Simulation summary

Formula  Symmetry  Theory  Remark  Result
Au<sub>2</sub>Cu<sub>3</sub>Sr  P6/mmm  DFT (r2SCAN)  metallic, and in good metals electrons carry most of the heat  Pugh ratio (K/G) 2.66; longitudinal sound velocity 3.79 km s⁻¹; shear wave velocity 1.90 km s⁻¹; average sound velocity 2.13 km s⁻¹; θ<sub>Debye</sub> 242 K; κ<sub>L</sub>,min 0.61 W/mK
GeIr<sub>2</sub>LaSn  P4/nmm  DFT (r2SCAN)  -  ρλ product along the least favorable axis 44.7 ×10⁻¹⁶ Ω m²
Cu<sub>3</sub>O<sub>5</sub>Zn<sub>2</sub>  P-1  DFT (r2SCAN)  -  formation energy from the elements -1.06 eV/atom
Br<sub>8</sub>RbV<sub>2</sub>  P-1  r2SCAN+U+rVV10  -  V-3d N(E<sub>F</sub>) per eV per V atom 1.43; Br-4p N(E<sub>F</sub>) per eV per Br atom 0.27
magnesium orthosilicate (010) (Pnma) covered by molybdenum dioxide (001) (P4<sub>2</sub>/mnm)  -  r2SCAN+rVV10  -  smallest cross-interface atomic separation 1.94 Å; interfacial dipole energy 0.79 eV
AgO<sub>3</sub>Sr<sub>2</sub>  Immm  DFT (r2SCAN)  -  ρ(300 K) for 8 nm × 8 nm wire from r2SCAN 14.0 μΩ-cm
STeW  F-43m  DFT (r2SCAN)  -  Drude plasma energy ħΩ_p 2.04 eV; v<sub>F</sub>,rms 2.40 ×10⁵ m/s; ρλ 30.4 ×10⁻¹⁶ Ω m²; transport spin polarization 50 %
AlIn<sub>2</sub>Mg<sub>9</sub>  P4/mmm  DFT (r2SCAN)  metallic, and in good metals electrons carry most of the heat  Pugh ratio (K/G) 1.89; longitudinal sound velocity 5.08 km s⁻¹; shear wave velocity 2.83 km s⁻¹; average sound velocity 3.15 km s⁻¹; θ<sub>Debye</sub> 336 K; κ<sub>L</sub>,min 0.77 W/mK